[RPBE] hexagonal Hf3NbB8 (space group No. 191): theoretical band gap = 0.00 eV
[PBEsol] cubic LiGa2Sn (space group No. 225) (remark: doubtful: the cell is unstable against strain in DFT): elastic stiffness coefficient c11 = 26.04 GPa, elastic stiffness coefficient c12 = 53.60 GPa, elastic stiffness coefficient c44 = 2.35 GPa